Computed values

Sr₂Ag₃AlGe₄ (P-4m2)
functional: r2SCAN
resistivity–mean free path product along the worst axis: 101 ×10⁻¹⁶ Ω m²

SrMgAl (Imma)
functional: r2SCAN
resistivity–mean free path product along the worst axis: 18.5 ×10⁻¹⁶ Ω m²

La₃Rh₇Ge₂ (R-3m)
functional: r2SCAN
resistivity–mean free path product along the worst axis: 21.9 ×10⁻¹⁶ Ω m²

Ti₃Nb₃Sn₂ (Pmm2)
functional: r2SCAN
resistivity–mean free path product along the worst axis: 15.5 ×10⁻¹⁶ Ω m²
transport spin polarization Pt: 7 %